- Sr2ZnAsBi in Cmc21, Sn_Bi defect, 1 in 6: r2SCAN lattice constant a 4.410 Å, lattice constant b 18.93 Å, lattice constant c 7.454 Å, mean distance from the doped site to its 2 nearest neighbours 2.637 Å, change in volume per atom -0.018 %
- ZrSeH2 in R3m: GW (G0W0 from PBEsol) calculated band gap 1.01 eV
- Mg3Al14O24 in Cm, H_i defect, in the growth that favours it most: r2SCAN with HSE06 band edges (remark: further charges may be stable) formation energy with Fermi level in mid gap 0.41 eV
- Mg4CuZn in I422: r2SCAN shear modulus 20.6 GPa, Young's modulus 55.0 GPa, Poisson ratio 0.34, density 3.38 g/cm³, hydrostatic bulk modulus 56.4 GPa, universal anisotropy index 7.9
- Gd3Ga5O12 in Ia-3d: HSE06 energy of formation -2.62 eV/atom
- Re(0001)/GaS monolayer contact: r2SCAN+rVV10 with HSE06 band edges (remark: this method failed a lab check: a barrier's change between two contacts, against spectra) electron barrier 0.755 eV, hole barrier 2.52 eV
- ScCo6Al5 in Cmmm: r2SCAN log moment slope with log volume 5.16, hydrostatic bulk modulus 154 GPa
- GdAg6O8Cl in Fm-3m: r2SCAN colour CIELAB (L*) 61, colour CIELAB (a*) -15, colour CIELAB (b*) 3, colour CIELAB (C*) 15
- CdHgZnSe3 in Cm: Stillinger-Weber (force field) bulk modulus 57 GPa
- ScAlF6 in R-3, temperature: 300, grain: 20: r2SCAN lattice thermal conductivity in its best direction at 300 K by the Boltzmann equation in r2SCAN 6.70 W/(m K), mean lattice thermal conductivity with one isotope of each element at 300 K by the Boltzmann equation in r2SCAN 5.54 W/(m K), share of the heat-carrying phonons' scattering that is by four-phonon collisions at 300 K by the Boltzmann equation in r2SCAN 17.2 %, free path beyond which half of the heat is carried at 300 K by the Boltzmann equation in r2SCAN 5.6 nm, lattice thermal conductivity along a at 300 K by the Boltzmann equation in r2SCAN 4.96 W/(m K), lattice thermal conductivity along b at 300 K by the Boltzmann equation in r2SCAN 4.96 W/(m K)
- Mn2RhS6 in C2/m: r2SCAN+rVV10 field gradient Vzz (Mn) 0.42 ×10²¹ V/m², field gradient's asymmetry (Mn) 0.89, quadrupole coupling size (Mn) 3.31 MHz, highest NQR line (Mn) 0.892 MHz, field gradient Vzz (Rh) 2.89 ×10²¹ V/m², field gradient's asymmetry (Rh) 0.43
- TiP2S6 in P42/m: r2SCAN mean electron mass 1.90 m_e
- BaLaCuSe3 in Cmcm: r2SCAN+rVV10 shifted to the HSE06 gap refractive index at 589 nm (along a) 2.78, refractive index at 589 nm (along b) 2.69, refractive index at 589 nm (along c) 2.77
- Bi on CdZnTe2(001): r2SCAN with HSE06 band edges (remark: this method failed a lab check: a barrier's change between two contacts on one III–V crystal; this method failed a lab check: a barrier's change between two nitrides or other such compounds on Si or Ge) electron barrier 0.968 eV, hole barrier 0.509 eV
- UFe2P2 in I4/mmm: r2SCAN nearest neighbours (Fe–P) 2.26 Å, nearest neighbours (U–Fe) 3.02 Å
- LaSbS in P4/nmm: HSE06 calculated band gap 0.00 eV
- CeNiBiH2 in P63/mmc: r2SCAN field gradient Vzz (Ni) 1.87 ×10²¹ V/m², field gradient's asymmetry (Ni) 0.02, quadrupole coupling size (Ni) 7.33 MHz, highest NQR line (Ni) 3.67 MHz, field gradient Vzz (Bi) 21.6 ×10²¹ V/m², field gradient's asymmetry (Bi) 0.01
- BaCuCrSe3 in P21/m: r2SCAN vibrational free energy (50 K) 25 meV/atom, vibrational free energy (100 K) 20 meV/atom, vibrational free energy (200 K) -2 meV/atom, vibrational free energy (298 K) -37 meV/atom, vibrational free energy (600 K) -185 meV/atom, vibrational free energy (1000 K) -440 meV/atom
- Sc3SiC3 in Cmcm: r2SCAN absorption of a small sphere in water (400 to 700 nm) 14 μm²/μm³, absorption of a small sphere in water (700 to 1350 nm) 7.1 μm²/μm³
- CePrH2Cl4 in P-6m2: HSE06 (remark: 4f levels left out) calculated band gap 4.32 eV
- Y2Mg3Cu9 in C222: r2SCAN absorption of a small sphere in water (400 to 700 nm) 21 μm²/μm³, absorption of a small sphere in water (700 to 1350 nm) 3.3 μm²/μm³
- K2LiTiP2 in Ibam: r2SCAN electrons per atom (filled shells, K 3p) 6.0, band centre from the valence band top (filled shells, K 3p) -15.26 eV, electrons per atom (filled shells, Ti 3d) 2.8, band centre from the valence band top (filled shells, Ti 3d) -1.76 eV, electrons per atom (filled shells, P 3p) 4.5, band centre from the valence band top (filled shells, P 3p) -2.30 eV
- InGaS3 in R3m: vdW-DF2 (remark: doubtful) hole mass (harmonic mean over directions) 0.956 m_e
- CaAg2O4 in I41/a, F_O defect, in equilibrium with the phases into which the crystal would decompose: r2SCAN with HSE06 band edges (remark: further charges may be stable) formation energy with Fermi level at valence band top (charge +1) -0.43 eV, formation energy with Fermi level at valence band top (charge -1) 3.75 eV
- FeBr2·4H2O in P21/c: r2SCAN+U+rVV10 magnetisation 0.27 T
- Mg4STeSe2 in Amm2: PBEsol volume 26.8 Å³/atom
- MnPdNi in C2/m, at 7.5 GPa: r2SCAN lattice constant a 9.290 Å, lattice constant b 2.779 Å, lattice constant c 6.307 Å, density 9.512 g/cm³, mean distance to the nearest neighbour 2.501 Å, shortest distance from Mn to its first shell of neighbours 2.452 Å
- BiSbMgO6 in P42/mnm, randomly mixed alloy: HSE06 calculated band gap 1.73 eV
- CaSc5Pt6 in Cmmm: r2SCAN interband ε2 (0.5 eV) 43, interband ε2 (0.75 eV) 13, interband ε2 (1 eV) 14, interband ε2 (1.25 eV) 18, interband ε2 (1.5 eV) 9.2, interband ε2 (2 eV) 8.2
- chalcopyrite CdSiAs2 (001), terminated by a half layer of As, with CdSi beneath, from the bulk band edges: HSE06 surface ionization energy 5.52 eV
- HfSiO4 in I41/amd, Va_O-Va_O associate: r2SCAN binding energy (positive if they attract) (v_O(-2) + v_O(-2) → v_O–v_O(-4)) -0.06 eV
- RbErO2(10-14) [R-3m]/SrMg2N2(10-11) [P-3m1] junction: r2SCAN+rVV10 work of separation 1.03 J/m², shortest distance across 1.98 Å, interface dipole -1.30 eV